PbHgTeO6 (P-31c, trigonal); DFT (r2SCAN); Te 5s electron count per atom (filled states): 0.7; occupied Te 5s band centre relative to the VBM: -9.54 eV; Te 5p electron count per atom (filled states): 1.2; occupied Te 5p band centre relative to the VBM: -5.12 eV; O 2p electron count per atom (filled states): 5.0; occupied O 2p band centre relative to the VBM: -2.40 eV
C14H8AsF8N3S (C2/c, monoclinic); r2SCAN+rVV10; F 2p electron count per atom (filled states): 5.5; occupied F 2p band centre relative to the VBM: -4.50 eV
La2RuZn16 (R3m, rhombohedral); DFT (r2SCAN); La 5d electron count per atom (filled states): 3.2; centre of gravity of the occupied La 5d states with respect to the Fermi energy: -2.04 eV; La 4f electron count per atom (filled states): 0.2; centre of gravity of the occupied La 4f states with respect to the Fermi energy: -1.49 eV; Ru 4d electron count per atom (filled states): 8.0; centre of gravity of the occupied Ru 4d states with respect to the Fermi energy: -1.70 eV
SmNiAs (P-6m2, hexagonal); DFT (r2SCAN); Sm 5d electron count per atom (filled states): 2.2; centre of gravity of the occupied Sm 5d states with respect to the Fermi energy: -2.64 eV; Ni 3d electron count per atom (filled states): 8.9; centre of gravity of the occupied Ni 3d states with respect to the Fermi energy: -1.70 eV; As 4s electron count per atom (filled states): 1.5; centre of gravity of the occupied As 4s states with respect to the Fermi energy: -11.47 eV
Ba2Au3Al4Si (P-4m2, tetragonal); DFT (r2SCAN); Ba 5p electron count per atom (filled states): 5.9; centre of gravity of the occupied Ba 5p states with respect to the Fermi energy: -13.30 eV; Au 5d electron count per atom (filled states): 9.6; centre of gravity of the occupied Au 5d states with respect to the Fermi energy: -5.20 eV; Al 3p electron count per atom (filled states): 2.4; centre of gravity of the occupied Al 3p states with respect to the Fermi energy: -3.00 eV
HfPtZn2 (F-43m); DFT (r2SCAN); Hf 5d electron count per atom (filled states): 3.7; centre of gravity of the occupied Hf 5d states with respect to the Fermi energy: -2.63 eV; Pt 5d electron count per atom (filled states): 9.0; centre of gravity of the occupied Pt 5d states with respect to the Fermi energy: -3.81 eV; Zn 3d electron count per atom (filled states): 10; centre of gravity of the occupied Zn 3d states with respect to the Fermi energy: -7.52 eV
Cs3Rb4KCl8 (R-3m); r2SCAN+rVV10; Cs 5p electron count per atom (filled states): 6.0; occupied Cs 5p band centre relative to the VBM: -5.74 eV; Rb 4p electron count per atom (filled states): 6.0; occupied Rb 4p band centre relative to the VBM: -8.18 eV; K 3p electron count per atom (filled states): 6.0; occupied K 3p band centre relative to the VBM: -11.27 eV
TlGa3Cl8 (C2/m, monoclinic); r2SCAN+rVV10; Tl 6s electron count per atom (filled states): 2.0; occupied Tl 6s band centre relative to the VBM: -2.95 eV; Tl 6p electron count per atom (filled states): 0.6; Ga 4s electron count per atom (filled states): 1.2; occupied Ga 4s band centre relative to the VBM: -4.58 eV; Ga 4p electron count per atom (filled states): 1.2